First-principles data

At the DFT-PBE level, cubic ZnLiF3 [Pm-3m] shows a cell volume (Z = 1) of 65.01 Å³ and a volume per atom of 13.00 Å³.
According to DFT-r2SCAN, tetragonal Ni12Mn3W [P4/mmm] has a unit-cell volume of 181.1 Å³ and a number of atoms in the cell of 16.
According to PET-OMAD-S+D3(BJ) (machine-learned potential), 2H-aluminum phosphide has a volume of the conventional unit cell of 79.86 Å³ and a number of formula units Z of 2.
According to DFT-r2SCAN, Zn7Ta8WO28 [P1] has a volume of the unit cell of 548.2 Å³ and a number of atoms in the cell of 44.
According to DFT-HSE06, Ge3ReO8 [Pmn21] has a volume of the conventional unit cell (Z = 2) of 233.5 Å³.
According to DFT-HSE06, MgHg4Zn3S8 [P3m1] has a unit-cell volume (16 atoms) of 372.3 Å³.
At the DFT-PBEsol level, monoclinic BiYC3N6 [Cm] shows a volume of the unit cell (Z = 2) of 288.2 Å³.
According to DFT-r2SCAN, trigonal Sn6Cu8Li15 [P-3] has a volume of the unit cell of 462.3 Å³, a number of formula units Z of 1 and a volume per atom of 15.94 Å³.
According to DFT-r2SCAN, rhombohedral VBi6O12 [R-3] has a volume of the conventional unit cell (hexagonal axes) of 837.3 Å³ and a number of formula units Z of 3.
According to vdW-DF, HgTaO3 [Pm-3m] has a unit cell volume of 66.91 Å³ and a number of formula units Z of 1.
According to SevenNet-l3i5 (machine-learned potential), hexagonal AgK3Te [P63/m] has a unit cell volume of 401.0 Å³ and a number of formula units Z of 2.
According to PET-OMat-S (machine-learned potential), orthorhombic Rh2B [Pnnm] has a volume of the unit cell (6 atoms) of 72.61 Å³.
At the PET-MAD-S 1.6 (machine-learned potential) level, Ni2In-type CaH2 [P63/mmc] shows a unit-cell volume (Z = 2) of 66.43 Å³.
At the r2SCAN+rVV10 level, trigonal ZrHf3Se7Te [P3m1] shows a unit cell volume of 311.7 Å³ and a number of formula units Z of 1.
At the vdW-DF-C09 level, orthorhombic AlZn2Pd3 [Cmmm] shows a unit cell volume (12 atoms) of 166.8 Å³.
According to DFT-HSE06, GeS2 [I41] has a volume of the unit cell of 2913 Å³ and a number of atoms in the cell of 48.